{"compound": "Ag(O₂)₂F", "space_group": "C2/m", "method": "r2SCAN+rVV10 and HSE06", "electronic permittivity": 2.89, "ionic permittivity": 1.10, "refractive index": 1.70, "birefringence": 0.219, "reflectance below the gap": 0.067, "electronic polarisability [Å³ per formula unit]": 7.64}
{"compound": "Nb₈Ir", "space_group": "Fmmm", "method": "r2SCAN", "colour CIELAB (L*)": 85, "colour CIELAB (a*)": -1, "colour CIELAB (b*)": 5, "colour CIELAB (C*)": 5}
{"compound": "Sr₂PdAlGa₂", "space_group": "P6̄m2", "method": "PBEsol+DMFT", "largest lasting moment of a d shell in the paramagnet [μB]": 0.008, "largest instantaneous moment of a d shell [μB]": 0.608, "mass enhancement of the quasiparticles": 1.002}
{"compound": "KSbO₂", "space_group": "C2/c", "system": "hole transport", "method": "HSE06 + SOC", "Seebeck coefficient at 900 K (doping 1e+18 per cm³) [μV/K]": 790, "Seebeck coefficient at 900 K (doping 1e+19 per cm³) [μV/K]": 591, "Seebeck coefficient at 900 K (doping 1e+20 per cm³) [μV/K]": 393, "Seebeck coefficient at 900 K (doping 1e+21 per cm³) [μV/K]": 196}
{"compound": "W₃O₈", "space_group": "Cmmm", "method": "r2SCAN+U", "colour CIELAB (L*)": 38, "colour CIELAB (a*)": 8, "colour CIELAB (b*)": -15, "colour CIELAB (C*)": 17}
{"compound": "DyWB4", "space_group": "Pbam", "method": "r2SCAN", "remark": "without LO-TO splitting", "highest zone-center phonon [cm⁻¹]": 882}
{"compound": "Sc4Hf2TlIn", "space_group": "P4/mmm", "system": "2 + 2 superlattice", "method": "r2SCAN", "formation energy [eV per atom]": -0.23}
{"compound": "ZnSbSe₂S", "space_group": "P1̄", "method": "MACE-MPA-0+D3(BJ) (machine-learned potential)", "remark": "without LO-TO splitting", "highest zone-center phonon [cm⁻¹]": 332}
{"compound": "Co₃Ge", "space_group": "I4/mmm", "method": "HSE06", "remark": "doubtful; without LO-TO splitting", "highest zone-center phonon [cm⁻¹]": 373}
{"compound": "Rb₇Th₂P₆Se₂₁", "space_group": "P1̄", "method": "r2SCAN+rVV10", "energy above hull [meV/atom]": 0.0, "cohesive energy [eV/atom]": 3.65, "density [g/cm³]": 4.39, "formation energy with spin-orbit coupling [eV/atom]": -0.971}
{"compound": "Sc₅As₄S", "space_group": "Immm", "method": "r2SCAN", "colour CIELAB (L*)": 69, "colour CIELAB (a*)": -2, "colour CIELAB (b*)": 0.00, "colour CIELAB (C*)": 2}
{"compound": "FePt₄", "space_group": "R3̄m", "method": "r2SCAN", "remark": "metallic, and in good metals electrons carry most of the heat", "bulk over shear modulus": 3.37, "longitudinal sound speed [km/s]": 4.29, "transverse sound speed [km/s]": 1.98, "mean sound speed [km/s]": 2.23, "Debye temperature [K]": 270, "minimum lattice thermal conductivity [W/(m K)]": 0.76}
{"compound": "Pt₉Cu₂Zn", "space_group": "P4/mmm", "method": "r2SCAN", "mean Bader basin volume (Pt) [Å³]": 16.1, "mean Bader basin volume (Cu) [Å³]": 9.9, "mean Bader basin volume (Zn) [Å³]": 9.6}
{"compound": "Sr₂Ca₃Pt₄", "space_group": "P2₁/c", "method": "r2SCAN", "volume [Å³ per atom]": 25.0}
{"compound": "Y4Te3S", "space_group": "Cmmm", "method": "r2SCAN+rVV10", "interband ε2 (3 eV)": 4.1, "interband ε2 (5 eV)": 8.2}
{"compound": "CrO(SeO₄)", "space_group": "P1̄", "method": "r2SCAN", "bulk modulus [GPa]": 77}
{"compound": "Li₂MnAlO₄", "space_group": "P2₁/c", "method": "r2SCAN+U", "nearest neighbours (Al–O) [Å]": 1.77, "nearest neighbours (Mn–O) [Å]": 1.87, "nearest neighbours (Li–O) [Å]": 1.96}
{"compound": "C₁₈H₁₃N₅", "space_group": "P1̄", "method": "r2SCAN+rVV10", "volume [Å³ per atom]": 9.9}
{"compound": "Nb₃PoI₇", "space_group": "P3m1", "method": "r2SCAN+rVV10", "exfoliation energy [meV/Å²]": 17.0, "exfoliation energy [meV/atom]": 79, "layer step in vacuum level [eV]": 0.44}
{"compound": "Fe (110) coating on fluorite-type SrF₂ (111)", "method": "r2SCAN+rVV10", "spacing [Å]": 2.33}
{"compound": "InGeS3", "space_group": "C2/m", "method": "r2SCAN and r2SCAN+rVV10", "static dielectric constant": 12.7}
{"compound": "Li4Sr2PbSn", "space_group": "Pmm2", "method": "r2SCAN", "reflectance (450 nm) [%]": 54, "reflectance (550 nm) [%]": 54, "reflectance (633 nm) [%]": 56, "reflectance (650 nm) [%]": 55}
{"compound": "Sc₂CF₂", "space_group": "P3̄m1", "system": "2D sheet, 4-layer-thick film", "method": "r2SCAN+D3(BJ)", "cleavage energy [J/m²]": 0.55}
{"compound": "Sb₂SeS₂", "space_group": "Pnma", "system": "S vacancy, Wyckoff position 4c at (0.36, 0.25, 0.77), growth conditions giving the defect its lowest formation energy", "method": "r2SCAN+rVV10 with HSE06 band edges", "remark": "By its imaginary polar vibration the perfect crystal would distort at 0 K, and these numbers are for the undistorted form", "formation energy with Fermi level in mid gap [eV]": 0.44}